Simulation summary

At the r²SCAN+rVV10 level, monoclinic Ba8Rh2F (#12) shows a layer thickness between outermost nuclei of 4.38 Å, a layer spacing in the crystal of 7.39 Å and a shortest contact between layers of 4.51 Å. At the r²SCAN+rVV10 level, monoclinic C4H6DyFO6 (#12) shows a layer thickness between outermost nuclei of 8.49 Å, a layer spacing in the crystal of 7.69 Å and a shortest contact between layers of 1.89 Å. At the r²SCAN+rVV10 level, monoclinic SrAg2IrBr8 (#10) shows a layer thickness between outermost nuclei of 3.32 Å, a layer spacing in the crystal of 5.92 Å and a shortest contact between layers of 3.72 Å. At the r²SCAN+rVV10 level, rhombohedral La4Ir2Ag (#166) shows a layer thickness between outermost nuclei of 10.26 Å, a layer strain when freed of 0.2 %, a layer spacing in the crystal of 13.86 Å and a shortest contact between layers of 4.34 Å. At the r²SCAN+rVV10 level, monoclinic CdGe2Br6 (#12) shows a layer thickness between outermost nuclei of 3.25 Å, a layer strain when freed of 0.0 %, a layer spacing in the crystal of 6.31 Å and a shortest contact between layers of 3.85 Å. According to r²SCAN+rVV10, monoclinic Nb2NiSe2S4 (#12) has a layer thickness between outermost nuclei of 3.53 Å, a layer spacing in the crystal of 5.99 Å and a shortest contact between layers of 3.41 Å.